First-principles data

Formula  Space group  Method  Result  experiment
Al5As2PSe3  Pmm2  r²SCAN  electron mass (along a) 0.33 m_e; electron mass (along c) 0.40 m_e; electron mass (along b) 0.74 m_e  -
K4V2S7  C2/m  r²SCAN+rVV10  electron mass (at 25° from the normal to the ab plane) 1.5 m_e; electron mass (along b) 3.8 m_e; electron mass (at 5° from [10−1]) 11 m_e  -
Cs3Ba(PO4)2  C2/m  r²SCAN  electron mass (at 5° from [101]) 0.67 m_e; electron mass (at 10° from [10−1]) 6.0 m_e; electron mass (along b) 9.5 m_e  -
Na3PrTb2Te6  C2/m  r²SCAN+rVV10  electron mass (along a) 0.40 m_e; electron mass (along b) 0.40 m_e; electron mass (normal to the ab plane) 0.59 m_e  -
Ba3Cr2O6  R-3c  r²SCAN+U  electron mass (in the ab plane) 5.2 m_e; electron mass (along c) 2.1 m_e  -
Ni3TeO6  R-3  r²SCAN+U  electron mass (in the ab plane) 0.37 m_e; electron mass (along c) 0.39 m_e  -
3R β-CuSCN  -  r²SCAN  electron mass (in the ab plane) 2.0 m_e; electron mass (along c) 1.4 m_e  -
BaMgS2  Cmcm  r²SCAN+rVV10  electron mass (along a) 0.34 m_e; electron mass (along b) 0.52 m_e; electron mass (along c) 0.80 m_e  -
C5H7BrO2  P212121  r²SCAN+rVV10  electron mass (along a) 4.2 m_e; electron mass (along c) 16 m_e; electron mass (along b) 21 m_e  -
ZnTaO3F  P-1  r²SCAN  electron mass (at 13° from a) 0.94 m_e; electron mass (at 17° from b) 3.6 m_e; electron mass (at 8° from the normal to the ab plane) 15 m_e  -
K2Zn2MnTe4  C2/m  r²SCAN+rVV10  electron mass (along b) 0.18 m_e; electron mass (at 30° from [101]) 0.90 m_e; electron mass (at 8° from [10−1]) 2.4 m_e  -
Na2S2O6  P-31m  r²SCAN  electron mass (in the ab plane) 0.96 m_e; electron mass (along c) 0.54 m_e  -
RbAg2SbS4  I-42m  r²SCAN+rVV10  electron mass (in the ab plane) 0.25 m_e; electron mass (along c) 0.32 m_e  -
K2ScNpSe4  P2/m  r²SCAN+rVV10  electron mass (along b) 0.44 m_e; electron mass (at 2° from a) 0.66 m_e; electron mass (at 2° from the normal to the ab plane) 1.2 m_e  -
RbNa2TiF6  Pnnm  r²SCAN+U  electron mass (along a) 31 m_e  -
La2Fe2S5  Cmc21  r²SCAN  electron mass (along a) 1.4 m_e; electron mass (along b) 12 m_e; electron mass (along c) 42 m_e  -
RbFeCrF6  C2  r²SCAN+U  electron mass (at 11° from the normal to the bc plane) 16 m_e; electron mass (along b) 20 m_e; electron mass (at 11° from c) 23 m_e  -
AgGaI3Br  P1  r²SCAN+rVV10  electron mass (at 4° from [1−10]) 0.62 m_e; electron mass (at 5° from [110]) 0.89 m_e; electron mass (normal to the ab plane) 1.5 m_e  -
ZrF4  P-1  r²SCAN  electron mass (at 18° from [111]) 1.6 m_e; electron mass (at 18° from the normal to the ab plane) 1.9 m_e; electron mass (at 20° from the normal to the bc plane) 3.2 m_e  -
Cu5O4(PO4)2  P-1  r²SCAN  electron mass (at 48° from the normal to the bc plane) 3.3 m_e; electron mass (at 30° from the normal to the ac plane) 5.4 m_e; electron mass (at 42° from a) 11 m_e  -
CsK4CuAs2  P63/mmc  r²SCAN+rVV10  electron mass (in the ab plane) 0.32 m_e; electron mass (along c) 0.19 m_e  -
KAgBeF5  C2/c  r²SCAN  electron mass (along c) 1.2 m_e; electron mass (along b) 32 m_e; electron mass (normal to the bc plane) 42 m_e  -
Tl3Ca2PaSe6  C2/m  r²SCAN+rVV10  electron mass (along b) 41 m_e; electron mass (at 11° from a) 44 m_e  -
CsNaPtH6  P312  r²SCAN  electron mass (in the ab plane) 1.8 m_e; electron mass (along c) 0.93 m_e  -
BiI2Cl  C2/m  r²SCAN+rVV10  electron mass (along b) 0.29 m_e; electron mass (at 6° from [101]) 1.2 m_e; electron mass (at 7° from [10−1]) 3.1 m_e  -
Co(SO4)F  P-1  r²SCAN+U  electron mass (at 19° from c) 5.1 m_e; electron mass (at 16° from [11−1]) 7.8 m_e; electron mass (at 18° from [1−10]) 15 m_e  -
K3NaZn2F8  P-3m1  r²SCAN  electron mass (in the ab plane) 0.63 m_e; electron mass (along c) 0.66 m_e  -
KCo2F6  C2/m  r²SCAN+U  electron mass (along b) 3.9 m_e  -
RbPbNbO4  P21/m  r²SCAN  electron mass (along a) 0.59 m_e; electron mass (along b) 0.68 m_e  -
SrO  P63/mmc  r²SCAN  electron mass (in the ab plane) 0.87 m_e; electron mass (along c) 0.59 m_e  SrO (Fm-3m): electron mass 0.77 m_e (polaron, Hall mobility)
rhombohedral PbNb2O6  R3m  r²SCAN  electron mass (in the ab plane) 5.6 m_e  -
NaCmTe2  R-3m  r²SCAN+rVV10  electron mass (in the ab plane) 0.46 m_e; electron mass (along c) 0.81 m_e  -